DFT results

Within r2SCAN+rVV10, BiCaCsI6 (P312) is found to have a ΔHf of -1.22 eV per atom.

Within r2SCAN, KSn2(PO4)3 (R-3c) is found to have a dE_g/dP of 103 meV/GPa, a computed hydrostatic deformation potential of the gap (dE_g/dlnV) of -13.9 eV, a computed hydrostatic deformation potential of the lowest direct gap (dE/d ln V) of -13.9 eV and a modulus of hydrostatic compression of 136 GPa.